compound & symmetry & theory & result \\
\hline
Cs2RbYF6 & Fm-3m & r2SCAN & occupation n_5p per Cs atom 5.9; band center ε_5p − E_VBM of occupied Cs states -4.81 eV; occupation n_4p per Rb atom 6.0; band center ε_4p − E_VBM of occupied Rb states -6.19 eV; occupation n_4d per Y atom 1.0; band center ε_4d − E_VBM of occupied Y states -1.11 eV \\
AlZn6Ag2 & C2/c, no. 15 & r2SCAN & occupation n_4d per Ag atom 9.8; centre of gravity of the occupied Ag 4d states with respect to the Fermi energy -5.42 eV; occupation n_3d per Zn atom 10; centre of gravity of the occupied Zn 3d states with respect to the Fermi energy -7.97 eV; occupation n_3p per Al atom 3.5; centre of gravity of the occupied Al 3p states with respect to the Fermi energy -4.34 eV \\
GaIrNb6 & Pm-3, no. 200 & r2SCAN & occupation n_4p per Ga atom 2.3; centre of gravity of the occupied Ga 4p states with respect to the Fermi energy -3.00 eV \\
CuSbOS & Pbcm & r2SCAN & occupation n_2p per O atom 5.0; band center ε_2p − E_VBM of occupied O states -5.70 eV; occupation n_3p per S atom 4.8; band center ε_3p − E_VBM of occupied S states -3.98 eV \\
Pd5Ba4As5 & Cmcm, no. 63 & r2SCAN & occupation n_5p per Ba atom 6.0; centre of gravity of the occupied Ba 5p states with respect to the Fermi energy -13.23 eV; occupation n_4d per Pd atom 9.4; centre of gravity of the occupied Pd 4d states with respect to the Fermi energy -2.74 eV; occupation n_4s per As atom 1.7; centre of gravity of the occupied As 4s states with respect to the Fermi energy -10.77 eV \\
Ti2Ni3PdAl2 & P-4m2 & r2SCAN & occupation n_3p per Al atom 2.7; centre of gravity of the occupied Al 3p states with respect to the Fermi energy -3.55 eV \\
Mg3Mn5O16B4 & P1, no. 1 & r²SCAN+U & occupation n_3d per Mn atom 5.0; band center ε_3d − E_VBM of occupied Mn states -3.96 eV; occupation n_2p per B atom 1.0; band center ε_2p − E_VBM of occupied B states -6.17 eV; occupation n_2p per O atom 5.1; band center ε_2p − E_VBM of occupied O states -4.48 eV \\
Ni2FeCr & P4/mmm, no. 123 & r2SCAN & occupation n_3d per Cr atom 5.1; centre of gravity of the occupied Cr 3d states with respect to the Fermi energy -2.77 eV; occupation n_3d per Fe atom 6.6; centre of gravity of the occupied Fe 3d states with respect to the Fermi energy -3.73 eV; occupation n_3d per Ni atom 8.9; centre of gravity of the occupied Ni 3d states with respect to the Fermi energy -2.38 eV \\
NpBiAgS4 & Imma, no. 74 & r²SCAN+rVV10 & occupation n_4d per Ag atom 9.8; band center ε_4d − E_VBM of occupied Ag states -3.23 eV; occupation n_6s per Bi atom 2.0; band center ε_6s − E_VBM of occupied Bi states -10.06 eV; occupation n_6p per Bi atom 2.1; occupation n_6d per Np atom 2.3 \\
K2Bi2O5 & P1 & r2SCAN & occupation n_3p per K atom 6.0; band center ε_3p − E_VBM of occupied K states -11.79 eV; occupation n_6s per Bi atom 1.3; band center ε_6s − E_VBM of occupied Bi states -8.41 eV; occupation n_6p per Bi atom 1.3; band center ε_6p − E_VBM of occupied Bi states -3.06 eV \\
Sn2IrLa2 & C2/m, no. 12 & r2SCAN & occupation n_5s per Sn atom 1.4; centre of gravity of the occupied Sn 5s states with respect to the Fermi energy -7.42 eV; occupation n_5p per Sn atom 2.8; centre of gravity of the occupied Sn 5p states with respect to the Fermi energy -2.31 eV \\
C10H9BrRu & P21/m & r²SCAN+rVV10 & occupation n_4d per Ru atom 6.8; band center ε_4d − E_VBM of occupied Ru states -0.72 eV; occupation n_2p per C atom 3.1; occupation n_1s per H atom 0.7; band center ε_1s − E_VBM of occupied H states -6.70 eV; occupation n_4p per Br atom 5.1 \\
Sc2Te3 (scandium(III) telluride) & P-1, no. 2 & r²SCAN+rVV10 & occupation n_3d per Sc atom 1.7; band center ε_3d − E_VBM of occupied Sc states -2.56 eV; occupation n_5s per Te atom 1.8; band center ε_5s − E_VBM of occupied Te states -11.03 eV; occupation n_5p per Te atom 4.6; band center ε_5p − E_VBM of occupied Te states -2.61 eV \\
MgN3O9 & Cc, no. 9 & r2SCAN & occupation n_2p per N atom 1.7; centre of gravity of the occupied N 2p states with respect to the Fermi energy -8.02 eV; occupation n_2p per O atom 4.5; centre of gravity of the occupied O 2p states with respect to the Fermi energy -3.44 eV \\
Cu4PtLa & F-43m, no. 216 & r2SCAN & occupation n_5d per La atom 2.8; centre of gravity of the occupied La 5d states with respect to the Fermi energy -3.05 eV; occupation n_4f per La atom 0.2; centre of gravity of the occupied La 4f states with respect to the Fermi energy -2.58 eV; occupation n_5d per Pt atom 9.1; centre of gravity of the occupied Pt 5d states with respect to the Fermi energy -2.79 eV \\
Mn3Cs2Te4 & Ibam, no. 72 & r²SCAN+rVV10 & occupation n_5p per Cs atom 6.0; band center ε_5p − E_VBM of occupied Cs states -8.51 eV; occupation n_3d per Mn atom 5.4; band center ε_3d − E_VBM of occupied Mn states -2.71 eV; occupation n_5s per Te atom 1.8; band center ε_5s − E_VBM of occupied Te states -10.46 eV \\
Ca8SrAs6 & R-3, no. 148 & r²SCAN+rVV10 & occupation n_4s per As atom 1.8; band center ε_4s − E_VBM of occupied As states -9.28 eV; occupation n_4p per As atom 5.0; band center ε_4p − E_VBM of occupied As states -1.17 eV \\
IrNi4Sc & F-43m, no. 216 & r2SCAN & occupation n_3d per Sc atom 2.0; centre of gravity of the occupied Sc 3d states with respect to the Fermi energy -2.49 eV; occupation n_3d per Ni atom 8.8; centre of gravity of the occupied Ni 3d states with respect to the Fermi energy -2.07 eV; occupation n_5d per Ir atom 8.1; centre of gravity of the occupied Ir 5d states with respect to the Fermi energy -2.65 eV \\
RhCoZr2Sb2 & Pm, no. 6 & r2SCAN & occupation n_5s per Sb atom 1.5; band center ε_5s − E_VBM of occupied Sb states -9.95 eV; occupation n_5p per Sb atom 3.6; band center ε_5p − E_VBM of occupied Sb states -3.35 eV \\
Gd2TiO5 & Pnma & r2SCAN & occupation n_5d per Gd atom 1.1; band center ε_5d − E_VBM of occupied Gd states -2.52 eV; occupation n_4f per Gd atom 7.1; band center ε_4f − E_VBM of occupied Gd states -2.14 eV; occupation n_3d per Ti atom 2.0; band center ε_3d − E_VBM of occupied Ti states -3.09 eV \\
Al8Rh4Ti3 & Fm-3m, no. 225 & r2SCAN & occupation n_3d per Ti atom 2.9; centre of gravity of the occupied Ti 3d states with respect to the Fermi energy -1.83 eV; occupation n_4d per Rh atom 8.4; centre of gravity of the occupied Rh 4d states with respect to the Fermi energy -3.44 eV; occupation n_3p per Al atom 2.2; centre of gravity of the occupied Al 3p states with respect to the Fermi energy -3.83 eV \\
BaGe2P2 & P42mc, no. 105 & r2SCAN & occupation n_5p per Ba atom 6.0; band center ε_5p − E_VBM of occupied Ba states -13.52 eV; occupation n_4s per Ge atom 1.3; band center ε_4s − E_VBM of occupied Ge states -9.18 eV; occupation n_4p per Ge atom 2.6; occupation n_3p per P atom 4.1 \\
Zn6Au4La & P-6m2, no. 187 & r2SCAN & occupation n_5d per La atom 2.5; centre of gravity of the occupied La 5d states with respect to the Fermi energy -2.45 eV; occupation n_4f per La atom 0.2; centre of gravity of the occupied La 4f states with respect to the Fermi energy -2.03 eV; occupation n_5d per Au atom 9.7; centre of gravity of the occupied Au 5d states with respect to the Fermi energy -5.07 eV \\
Ir2VNbGe2 & Pm, no. 6 & r2SCAN & occupation n_4d per Nb atom 4.1; band center ε_4d − E_VBM of occupied Nb states -2.55 eV; occupation n_3d per V atom 3.8; band center ε_3d − E_VBM of occupied V states -1.70 eV; occupation n_5d per Ir atom 7.9; band center ε_5d − E_VBM of occupied Ir states -3.37 eV \\